First-principles data

ordered GaSb<sub>0.5</sub>As<sub>0.5</sub> (P-4m2) / PET-OMat-S (machine-learned potential) / volume of the unit cell (12 atoms): 322.0 Å³
YLu<sub>5</sub>Ru<sub>4</sub>Ni<sub>2</sub> (I4/mmm) / SevenNet-0 (machine-learned potential) / volume of the unit cell: 444.9 Å³ / number of atoms in the cell: 24